First-principles data

* TlIn4 (I4/m): r²SCAN+rVV10 spin polarisation of the current, negative for the minority spin 0.00 %, root-mean-square Fermi velocity 13.98 10⁵ m/s, lowest plasma frequency of any direction 8.80 eV, resistivity times mean free path 9.3 10⁻¹⁶ Ω m², resistivity times mean free path, along the best axis 9.1 10⁻¹⁶ Ω m², resistivity times mean free path, along the worst axis 9.4 10⁻¹⁶ Ω m²
* Hf2Ru5B2Sb (P4/mbm, #127): DFT (r2SCAN) states at the Fermi level 0.29 per eV per atom
* Mn4HTe2Br3 (P222_1, #17): hybrid DFT (HSE06) calculated least direct gap 1.03 eV
* CaMn2SnO6 (R3, #146): hybrid DFT (HSE06) energy of formation -2.0 eV per atom